Computed values

r2SCAN predicts that Ba$_3$LaInO$_6$ [R$\bar{3}$c] has a formation energy of -2.8 eV per atom.
r2SCAN predicts that Sr$_2$Pt$_2$Sn [Immm] has a formation energy of -0.9 eV per atom.